Crystal & Symmetry & Method & Remark & Net magnetic moment [μB per formula unit] \\
\hline
RbKHgS2 & P4/nmm & DFT-r2SCAN & - & 0.00 \\
LaTa2N4 & Pnma & DFT-r2SCAN & - & 0.00 \\
Na2B3C3 & P6_3/mcm & DFT-r2SCAN & - & 0.00 \\
Sc8Sn & I4/mmm & DFT-r2SCAN & - & 0.00 \\
MnPt4Ni4 & I4/mmm & DFT-HSE06 & - & 9.03 \\
Sr2Rh3IrSb4 & P-4m2 & DFT-r2SCAN & - & 0.00 \\
PuIF & P4/nmm & r²SCAN+rVV10 & - & 0.00 \\
CaY2Zn & P4mm & DFT-r2SCAN & - & 0.00 \\
Ba2CoNiO5 & P4/mmm & DFT-PBE & another spin order may be lower & 4.37 \\
alpha-titanium sesquioxide & - & revPBE+D3 & - & 0.00 \\
Sr2PI & R-3m & r²SCAN+rVV10 & - & 0.00 \\
L11 NiCu & - & DFT-r2SCAN & - & 0.37 \\
WMoO6 & P2_1/c & r²SCAN+U & - & 0.00 \\
cobalt monoaluminide (CoAl) & R-3m & DFT (LDA) & another spin order may be lower & 0.69 \\
NbFe6Ge6 & P6/mmm & DFT-r2SCAN & - & 0.00 \\
Ga2TaSe5 & P1 & r²SCAN+rVV10 & - & 0.00 \\